Simulation summary

With DFT-r2SCAN, we obtain for monoclinic Rb$_3$KGa$_4$H$_4$ [Pm, monoclinic] an energy of mixing from KGaH and RbGaH in the R-3m structure of 1.440 meV/atom.